KCuH2O2 in C2 by PET-OMAD-S (machine-learned potential) -> cell volume V 164.0 Å³, number of atoms in the cell 12
KS in P-6m2 by r²SCAN -> unit-cell volume 122.6 Å³, number of atoms in the cell 4, volume per atom 30.65 Å³
tetragonal BaMgPt2Si in I-4m2 by DFT-LDA -> unit-cell volume 201.0 Å³, number of formula units Z 2
rhombohedral Ti3Mo2 in R-3m by GGA-PBEsol -> volume of the unit cell (hexagonal axes, 15 atoms) 235.7 Å³